r²SCAN run on InGeRuO6 (space group P-31c) finished: spin-spiral twist rate q = 491 ° per nm, spin-spiral period length 2π/q = 7 Å, canting angle from collinear alignment of the spin spiral's closest spins that rotate relative to each other = 60 degrees